Simulation summary

Li2P2S6 in No. 12 by r2SCAN → cell volume 425.0 Å³, number of formula units Z 2, volume per atom 21.25 Å³
potassium niobium oxide KNbO2 in No. 160 by r2SCAN → cell volume (hexagonal axes, 12 atoms) 152.7 Å³